DFT results

[PET-OMat-S (machine-learned potential)] BaCdNaSb [P4/nmm, no. 129]: conventional cell volume = 271.3 Å³, number of atoms in the cell = 8, volume per atom = 33.91 Å³
[MACE-MPA-0+D3(BJ) (machine-learned potential)] Cl2CsNa [P4/nmm, no. 129]: unit-cell volume = 264.0 Å³, number of formula units Z = 2, volume per atom = 33.01 Å³
[GGA-PBEsol] H2HfS [R3m, no. 160]: cell volume V (hexagonal axes, 12 atoms) = 128.7 Å³
[vdW-DF-cx] RuCoSn8 [I-4c2]: conventional cell volume = 922.3 Å³, number of formula units Z = 4
[HSE06 hybrid DFT] C2Mg4SbSn [P-6m2, no. 187]: cell volume V = 144.4 Å³, number of atoms in the cell = 8, volume per atom = 18.05 Å³
[PET-OMat-S (machine-learned potential)] CdCrO2 [R-3m, no. 166]: unit cell volume (hexagonal axes) = 161.0 Å³, number of atoms in the cell = 12
[GGA-PBEsol] EuILa2O4 [P4/mmm, no. 123]: volume of the conventional unit cell (Z = 1) = 156.7 Å³
[r2SCAN+rVV10] Cl2HfNTi [P3m1, no. 156]: unit cell volume (5 atoms) = 81.25 Å³, volume per atom = 16.25 Å³
[r2SCAN meta-GGA] Ac2AuO2 [I4/mmm, no. 139]: volume of the conventional unit cell (10 atoms) = 235.5 Å³, volume per atom = 23.55 Å³
[DFT-LDA] Sc2BiSb [P4/mmm]: volume of the conventional unit cell = 98.00 Å³, number of atoms in the cell = 4
[r2SCAN+U] CrO6P2 [C2/c, no. 15]: unit-cell volume = 540.4 Å³, number of atoms in the cell = 36
[PBEsol+SOC] HfO4Ti [I41/a, no. 88]: cell volume = 252.0 Å³, number of formula units Z = 4, volume per atom = 10.50 Å³